DFT results

BaAu2GeS4 (I222), at 300 K
functional: r2SCAN+rVV10
50% thermal conductivity accumulation frequency: 27 cm-1
90% thermal conductivity accumulation frequency: 69 cm-1

Sr4GaRuO8 (Cmmm), at 300 K
functional: r²SCAN
50% thermal conductivity accumulation frequency: 70 cm-1
90% thermal conductivity accumulation frequency: 239 cm-1

Sr3Bi2Te2S4 (R-3m), at 300 K
functional: r2SCAN+rVV10
50% thermal conductivity accumulation frequency: 36 cm-1
90% thermal conductivity accumulation frequency: 110 cm-1

PbCuAsO4 (No. 2), at 300 K
functional: r²SCAN
50% thermal conductivity accumulation frequency: 31 cm-1
90% thermal conductivity accumulation frequency: 163 cm-1

Ba3LaYS6 (No. 167), at 600 K
functional: r2SCAN+rVV10
50% thermal conductivity accumulation frequency: 37 cm-1
90% thermal conductivity accumulation frequency: 135 cm-1

Sr2CaTeO6 (P21/c), at 300 K
functional: r²SCAN
50% thermal conductivity accumulation frequency: 57 cm-1
90% thermal conductivity accumulation frequency: 148 cm-1

TaPd (No. 129), at 600 K
functional: r²SCAN
50% thermal conductivity accumulation frequency: 98 cm-1
90% thermal conductivity accumulation frequency: 154 cm-1

Li4Be3(PO4)3Br sodalite, at 600 K
functional: r²SCAN
50% thermal conductivity accumulation frequency: 55 cm-1
90% thermal conductivity accumulation frequency: 217 cm-1